Computed values

With GGA-PBEsol, we obtain for MnGa [I-4m2] (remark: not the ground state) a magnetic moment per formula unit of 0.00 μB.
With r²SCAN, we obtain for Hf2CoSi2 [P4/mbm] a magnetic moment per formula unit of 0.00 μB.
Calculations on Ru2PtZn6 [I4/mmm] with r²SCAN (remark: the magnetic order is undecided) yield a net moment per formula unit of 0.69 μB.
Calculations on Mg2Ti3Ag [P4/mmm] with vdW-DF2 (remark: another spin order may be lower) yield a net moment per formula unit of 1.42 μB.
Calculations on CrNiGe [Pnma] with r²SCAN yield a net moment of 0.00 μB/formula unit.
Calculations on CrTiNbN3 [P-3m1] with WC (remark: another spin order may be lower) yield a net magnetic moment of 2.15 μB per formula unit.
Calculations on MoTeF10 [P21] with r²SCAN+rVV10 yield a magnetic moment of 0.00 μB/formula unit.
With GGA-PBEsol, we obtain for LiCaRhSn [F-43m] a net magnetic moment per formula unit of 0.00 μB.
With r²SCAN+rVV10, we obtain for Ni3Bi2S2 [Pmmn] a net magnetic moment of 0.00 μB per formula unit.
With r²SCAN, we obtain for La2IrO6 [P-3] a net magnetic moment of 0.00 μB per formula unit.
With rev-vdW-DF2, we obtain for LiFePO4 [Pnma] (remark: not the ground state) a magnetic moment per formula unit of 4.00 μB.
With r²SCAN+rVV10, we obtain for Ba3GaSe5 [P-1] a net magnetic moment of 0.00 μB per formula unit.
With r²SCAN, we obtain for D03 Mn3Ga [Fm-3m] (remark: not the ground state) a net magnetic moment of 6.48 μB per formula unit.
Calculations on Sr3Ga2As4 [C2/c] with r²SCAN+rVV10 yield a magnetic moment per formula unit of 0.00 μB.
Calculations on Co4ZnPb [P-6m2] with r²SCAN (remark: another spin order may be lower) yield a magnetic moment per formula unit of 6.51 μB.
With r²SCAN, we obtain for Sr2EuMgSi2O8 [P2/c] (remark: the magnetic order is undecided) a total spin moment of 7.0 μB/formula unit.